Computed values

crystal & symmetry & system & measured & theory & result \\
\hline
alpha-cristobalite GeO$_2$ & P4$_1$2$_1$2, #92 & +2.4% biaxial strain in the (100) plane & unstrained GeO2 (hexagonal, P3121): refractive index = 1.71 & HSE06+BSE & E$_b$ (lowest direct exciton) 1.052 eV; n(589 nm) with excitonic effects 1.727 \\
LiVCoAl & F-43m, #216 & - & - & vdW-DF-cx & lowest ω$_{opt}$(Γ) (< 0 if imaginary) 240.8 cm^-1 \\
Sr5Co2N4 & P4/ncc & - & - & r²SCAN & calculated energy gap 0.53 eV \\
La2MoO6 & C2/c & - & - & r²SCAN & conduction-band density-of-states effective mass 10 m_0; effective density of states in the conduction band at 300 K 8.1e+20 cm⁻³; energy distance from the lowest conduction band to the next 0.00 eV; valence-band hole effective mass 3.2 m_0; density-of-states mass m$_d$* for holes 5.9 m_0; valence-band effective DOS at 300 K 3.6e+20 cm⁻³ \\
Na2Fe2OS2 & I4/mmm & - & - & PBEsol+DMFT & largest local d moment surviving at long times in the paramagnet 3.556 Bohr magnetons; maximum instantaneous local moment of a d shell 3.608 Bohr magnetons \\
RuBr$_2$F$_6$ & P-1, #2 & - & - & r²SCAN+rVV10 & average Bader volume per Ru atom 9.3 Å³; average Bader volume per Br atom 26.1 Å³; average Bader volume per F atom 14.3 Å³ \\
In2Ga2Sn & P4/mbm & - & - & r²SCAN & worst-axis resistivity scaling figure of merit ρ$_0$ × λ 12.1 ×10⁻¹⁶ Ω m² \\
CdI2-type VI2 & P-3m1 & +3% uniaxial strain along [1-100], other dimensions held & - & HSE06+D3 & average distance from each atom to its closest neighbor 2.862 Å; shortest V–neighbor distance in the first coordination shell 2.862 Å; longest V–neighbour distance in the first coordination sphere 2.888 Å \\